Simulation summary

Y4IrTeSe2 [P2/m], 193Ir Mössbauer spectrum | r²SCAN+rVV10 | isomer shift against Ir metal (Ir): 3.14 mm/s
CuSc2InS4 [Cmcm] | r²SCAN | energy above hull: 77 meV/atom | cohesive energy: 4.74 eV/atom | density: 4.08 g/cm³
SrMgP3O2N5 [P21/c], C on N's site, site 4e at 0.32 0.02 0.7 | r²SCAN with HSE06 band edges | emission width at 300 K (electron capture at charge 0): 0.77 eV
SrGeSb2O8 [C2/m] | r²SCAN | volume: 14.3 Å³ per atom
TlZnMoF6 [Imma] | r²SCAN+U shifted to the HSE06 gap | onset of direct absorption at 1 per μm: 3.36 eV | calculated onset above band gap: 0.14 eV | onset of direct absorption at 10 per μm: 5.15 eV | direct absorption at 589 nm: 0.00 per μm | efficiency of an ideal solar cell 0.5 μm thick by direct absorption: 1.3 %
gallium mononitride, (S_N–Vac_N) defect complex | HSE (remark: S_N–v_N(+4) may not be converged; at or just beyond a band edge in HSE06) | transition level above valence band (+4/+2): -0.08 eV | transition level below conduction band (+4/+2): 3.28 eV
NbV4Fe5 intermetallic [P4/mmm] | r²SCAN | reflectance (450 nm): 52 % | reflectance (550 nm): 48 % | reflectance (633 nm): 52 % | reflectance (650 nm): 53 %
high-temperature lanthanum orthoborate, point defect Zr_La | r²SCAN with HSE06 band edges (remark: further charges may be stable) | transition level above valence band (+1/0): 4.87 eV | transition level below conduction band (+1/0): 1.38 eV | transition level above valence band (0/-1): 5.38 eV | transition level below conduction band (0/-1): 0.87 eV | transition level above valence band (-1/-3): 5.50 eV | transition level below conduction band (-1/-3): 0.75 eV